Computed values

evGW0@PBEsol gives monoclinic Al4Se3S3 (Cm) (under uniaxial strain of +0.5% in the [001] direction) a calculated direct band gap of 2.686 eV.
LDA gives trigonal Cs2NaVI6 (P-3m1) a near-EF spin polarization of 100 % and a largest single-site spin moment (m_max) of 1.876 μ_B.
r2SCAN shifted to the HSE06 gap predicts that orthorhombic SrYCuSe3 (Pnma) has a calculated absorption onset energy minus bandgap of 0.66 eV, a direct absorption onset at α = 10 μm⁻¹ of 3.54 eV, an optical absorption coefficient for vertical transitions at a wavelength of 589 nm of 0.0083 per μm and an ideal solar cell efficiency η (thickness L = 0.5 μm, direct absorption) of 9.7 %.
r2SCAN+rVV10 predicts that hexagonal Sr2NiCu (P63/mmc) has a shear modulus G of 10.9 GPa, a Young's modulus of 28.9 GPa, a Poisson's ratio (μ) of 0.33, a mass per unit volume of 4.20 g/cm^3, an incompressibility K of 26.2 GPa and an AU of 3.1.
PBEsol predicts that AgGeNO (Pmmn) has a softest optical mode frequency at q = 0 (negative if unstable) of 45.32 cm-1.
HSE06 gives triclinic C12H14O10 (P-1) a calculated energy band gap of 4.17 eV.
r2SCAN+rVV10 predicts that the Sr3SiO (100) [Pnma]/Sr2GeSe4 (010) [Ama2] interface has a work per unit area to separate the interface into two free surfaces of 1.13 J m⁻², a d_min (film–substrate) of 2.47 Å and an interfacial dipole of -0.35 eV.
r2SCAN gives monoclinic HfTi5N5 (C2/m) (remark: without LO-TO splitting) a highest optical phonon frequency at Γ of 663 cm-1.